We ran r²SCAN on Zr₄AgZn intermetallic (space group P4/mmm, no. 123) and found that its shear modulus is 43.1 GPa, its tensile modulus is 114 GPa, its Poisson's ratio is 0.32, its mass per unit volume is 7.15 g/cc, its hydrostatic bulk modulus is 105 GPa and its universal elastic anisotropy index is 1.3. When cadmium scandium sulfide (CdSc₂S₄) (space group Fd3̄m, no. 227) is calculated with r²SCAN, the net magnetic moment μ is 0.00 Bohr magnetons per atom. When strontium selenate (space group I4₁/a, no. 88) is calculated with r²SCAN, the average QTAIM charge of Sr is 1.72 e, the average QTAIM charge of Se is 3.01 e and the average QTAIM charge of O is -1.18 e. We ran PBEsol on HfTi4N5 (space group I4/mmm) (+1.5% uniaxial strain along [110]) and found that its volume per atom is 9.9 Å^3/atom.